Computed values

| Compound | Symmetry | Method | Remark | Result |
|---|---|---|---|---|
| Ni₁₄ZnSn intermetallic | P4/mmm | DFT-r2SCAN | - | electronic density of states N(EF) with SO coupling 1.08 per eV per atom |
| scandium titanium ruthenium nitride (Sc₈Ti₃₁RuN₄₀) | P4/m | DFT-r2SCAN | - | calculated bandgap 0.00 eV |
| Dy(0001) [P6₃/mmc] grown on LaCuO₂(011̄2) [R3̄m] | - | r2SCAN+rVV10 | this method failed a lab check: work of separation | separation work 2.24 J/m^2 |
| Bi₄AsPSe₃S | Cm | SOGGA11 | - | maximum phonon frequency at Γ (simulation cell) 338.4 cm-1 |
| niobium sulfide (Nb₂S₅) | C2/m | DFT-r2SCAN | - | cell volume per atom 25.0 A^3/atom |
| potassium lanthanum actinium telluride (K₂LaAcTe₄) | P2/m | r2SCAN+rVV10 | - | electron band mass 0.59 m_0 |
| TbYO₂Te | P2₁/m | r2SCAN shifted to the HSE06 gap | - | refractive index in the long-wavelength limit 2.36; clamped-ion dielectric permittivity ε(∞) 5.58; refractive index at 589 nm 2.49; long-wavelength birefringence 0.129; Δn(589 nm) 0.173; Abbe number Vd 14 |
| Cr(110)–1L InSe interface | - | r2SCAN+rVV10 | the sheet didn't stay whole | unrelaxed work of adhesion 3.92 J/m^2; sheet-to-surface distance 1.94 Å; work function Φ of the contact 5.04 eV; vacuum-level shift ΔE_vac upon sheet adsorption 0.0678 eV |
| LaHfAs2 | R-3m | DFT-r2SCAN | - | La 5d PDOS at EF (states/eV/La atom) 0.43; La 4f PDOS at EF (states/eV/La atom) 0.13; Hf 5d PDOS at EF (states/eV/Hf atom) 0.74; As 4s PDOS at EF (states/eV/As atom) 0.005; As 4p PDOS at EF (states/eV/As atom) 0.10 |
| cesium potassium platinum fluoride (CsKPtF₆) | P3̄1c | DFT-r2SCAN | - | electron eff. mass (ab plane) 25 m_0; electron effective mass along [001] 16 m_0 |
| RbBaF6 | Pm-3 | DFT-r2SCAN | - | largest spin magnetic moment in an atom-centered sphere 0.48 μ_B |
| La₄AuIn₃ intermetallic | P4/mmm | DFT-r2SCAN | - | formation enthalpy -0.68 eV atom⁻¹ |